With r²SCAN+U, we obtain for monoclinic Ba₂FeAs₂O₆ in No. 12 a shear modulus of 14.6 GPa, a modulus of elasticity of 39.1 GPa, a Poisson's ratio (μ) of 0.34, a mass density of 4.80 g cm⁻³, an inverse volume compressibility of 33.6 GPa and an A^U of 12.
With r²SCAN, we obtain for orthorhombic Cr₄C₃N in No. 42 a shear modulus of 285 GPa and a modulus of elasticity of 681 GPa.
Calculations on cubic Yb₆Cu₂₃ in No. 225 with r²SCAN yield a shear modulus of 38.7 GPa, a modulus of elasticity of 102 GPa, a Poisson's ratio (μ) of 0.32, a mass density of 9.59 g cm⁻³, an inverse volume compressibility of 96.1 GPa and an A^U of 1.1.
With r²SCAN, we obtain for orthorhombic zinc metatitanate in No. 36 a shear modulus of 66.8 GPa, a modulus of elasticity of 177 GPa, a Poisson's ratio (μ) of 0.32, a mass density of 5.08 g cm⁻³, an inverse volume compressibility of 164 GPa and an A^U of 0.38. In experiments on ZnTiO3 (R-3), the density is 5.16 g/cm³.
Calculations on rock-salt NaBr in Fm-3m with r²SCAN+rVV10 yield a shear modulus of 14.6 GPa, a modulus of elasticity of 36.4 GPa, a Poisson's ratio (μ) of 0.25, a mass density of 3.33 g cm⁻³, an inverse volume compressibility of 24.3 GPa and an A^U of 0.58. Experiment gives it a shear modulus of 11.4 GPa, a Young's modulus of 29 GPa, a Poisson's ratio of 0.26 (cubic, polycrystal, 293 K), a density of 3.205 g/cm³ (rock salt, 295 K, X-ray density) and a bulk modulus of 19.9 GPa (NaCl structure, 298 K, adiabatic).
Calculations on LaSc2Mg in P4mm with r²SCAN yield a shear modulus of 24.3 GPa, a modulus of elasticity of 61.4 GPa, a Poisson's ratio (μ) of 0.26, a mass density of 3.79 g cm⁻³, an inverse volume compressibility of 42.8 GPa and an A^U of 2.0.
Calculations on orthorhombic Ca₃Ga₅ in No. 63 with r²SCAN yield a shear modulus of 39.8 GPa, a modulus of elasticity of 95.4 GPa, a Poisson's ratio (μ) of 0.20, a mass density of 4.40 g cm⁻³, an inverse volume compressibility of 52.8 GPa and an A^U of 0.08.
With r²SCAN+U, we obtain for orthorhombic K₂CoO₃ in No. 63 a shear modulus of 18 GPa and a modulus of elasticity of 48 GPa.